We ran r2SCAN on Rb₂Sr(CO₃)₂ in R3̄m and found that its EFG Vzz (Rb) is 5.28 ×10²¹ V/m², its Rb-site field-gradient asymmetry parameter is 0.00, its size of the Rb NMR quadrupolar coupling CQ is 17.0 MHz, its highest ν_NQR(Rb) is 8.52 MHz, its EFG Vzz (Sr) is -0.27 ×10²¹ V/m² and its Sr-site field-gradient asymmetry parameter is 0.00.